DFT results

Crystal & Space group & Method & HSE06 mean altermagnetic band splitting [eV] \\
\hline
tetragonal Mn$_{2}$SiO$_{4}$ (manganese orthosilicate) & No. 122 & HSE06 & 0.032 \\